DFT results

Formula; Symmetry; Method; Result
Au2Mn; I4/mmm; PET-OMat-S (machine-learned potential); "volume of the unit cell 101.3 Å³; number of formula units Z 2; volume per atom 16.88 Å³"
GeNiO6Y2; R-3; HSE06 hybrid DFT; "unit cell volume (hexagonal axes) 327.6 Å³; number of formula units Z 3"
GeO6Zr2; Cm; r2SCAN meta-GGA; "volume of the conventional unit cell 224.9 Å³; number of formula units Z 2; volume per atom 12.50 Å³"
Ba2Al3Sn; Pmm2; DFT (PBEsol); volume of the unit cell (Z = 1) 185.2 Å³
BiCs5O; Immm; HSE06+D3; "volume of the unit cell 568.8 Å³; number of atoms in the cell 14"
HfMoS4; Cm; r²SCAN+D3(BJ); unit cell volume (12 atoms) 234.2 Å³
ZrCo6Ge6; Immm; r2SCAN meta-GGA; cell volume (Z = 2) 335.7 Å³
AlCu4Sc; F-43m; r2SCAN meta-GGA; "unit-cell volume 327.4 Å³; number of formula units Z 4"